## VNi4Pd3 [I4/mmm]
r2SCAN results
lightness (L*): 88
colour parameter a*: 0.00
yellowness (b*): 1
C*_ab: 1

## Zn2GeAs3 [Cc]
r2SCAN results
electric field gradient V_zz at Ge: -2.27 ×10²¹ V/m²
EFG asymmetry parameter η at the Ge site: 0.98
Ge quadrupolar coupling magnitude: 10.7 MHz
frequency of the uppermost Ge NQR line: 1.64 MHz

## CrMo7N8 [P3m1, No. 156]
PBEsol+DMFT results
largest long-lived d-shell local moment in the paramagnetic state: 0.438 Bohr magnetons
instantaneous d-shell moment (maximum over sites): 1.910 Bohr magnetons

## K2GeP2O8 [P-3, No. 147]
r2SCAN+rVV10 results
atomic volume: 13.7 Å³ per atom